Simulation summary

Within r²SCAN, tetragonal Cu₂Mg₃ (#127) is found to have a reflectivity at 450 nm of 84 %, a reflectivity at 550 nm of 86 %, a reflectivity at 633 nm of 87 % and a reflectivity at 650 nm of 87 %. Within r²SCAN, tetragonal Hf₂RuTi (#123) is found to have a reflectivity at 450 nm of 42 %, a reflectivity at 550 nm of 48 %, a reflectivity at 633 nm of 54 % and a reflectivity at 650 nm of 54 %. monoclinic S₂Sc₆SiTe₃ (#12) was studied in r²SCAN, where its reflectivity at 450 nm equals 31 %, its reflectivity at 550 nm equals 35 %, its reflectivity at 633 nm equals 39 % and its reflectivity at 650 nm equals 40 %. Co2PdP (Cmcm) was studied in r²SCAN, where its reflectivity at 450 nm equals 49 %, its reflectivity at 550 nm equals 55 %, its reflectivity at 633 nm equals 57 % and its reflectivity at 650 nm equals 57 %. Within r²SCAN, NiAs-type nickel polonide is found to have a reflectivity at 450 nm of 42 %, a reflectivity at 550 nm of 66 %, a reflectivity at 633 nm of 68 % and a reflectivity at 650 nm of 68 %. Within r²SCAN, Ca2CuNiN2 (Pmmm) is found to have a reflectivity at 450 nm of 29 %, a reflectivity at 550 nm of 27 %, a reflectivity at 633 nm of 30 % and a reflectivity at 650 nm of 32 %. Within r²SCAN, cubic CrFeGeV (#216) is found to have a reflectivity at 450 nm of 59 %, a reflectivity at 550 nm of 60 %, a reflectivity at 633 nm of 56 % and a reflectivity at 650 nm of 55 %. tetragonal BRu₂Sn₂Sr (#123) was studied in r²SCAN, where its reflectivity at 450 nm equals 43 %, its reflectivity at 550 nm equals 40 %, its reflectivity at 633 nm equals 42 % and its reflectivity at 650 nm equals 43 %. orthorhombic Hf₄O (#43) was studied in r²SCAN, where its reflectivity at 450 nm equals 53 %, its reflectivity at 550 nm equals 53 %, its reflectivity at 633 nm equals 52 % and its reflectivity at 650 nm equals 52 %. tetragonal Ag₅Cu (#123) was studied in r²SCAN, where its reflectivity at 450 nm equals 69 %, its reflectivity at 550 nm equals 89 %, its reflectivity at 633 nm equals 96 % and its reflectivity at 650 nm equals 96 %. HfV2 (I4122) was studied in r²SCAN, where its reflectivity at 450 nm equals 58 %, its reflectivity at 550 nm equals 59 %, its reflectivity at 633 nm equals 58 % and its reflectivity at 650 nm equals 58 %. Within r²SCAN, orthorhombic B₂CuHf₂ (#65) is found to have a reflectivity at 450 nm of 37 %, a reflectivity at 550 nm of 39 %, a reflectivity at 633 nm of 42 % and a reflectivity at 650 nm of 43 %.